Computed values

r2SCAN+U shifted to the HSE06 gap run on CeFe₂GeO₆ (space group C2/m, #12) finished: theoretical onset above band gap = 0.13 eV, onset of direct absorption at 10 per μm = 3.48 eV, direct absorption at 589 nm = 0.19 per μm, efficiency of an ideal solar cell 0.5 μm thick by direct absorption = 16.3 %
r2SCAN+U shifted to the HSE06 gap run on K2NiF4-type La₂CoO₄ finished: theoretical onset above band gap = 1.22 eV, onset of direct absorption at 10 per μm = 4.42 eV, direct absorption at 589 nm = 0.00 per μm, efficiency of an ideal solar cell 0.5 μm thick by direct absorption = 2.0 %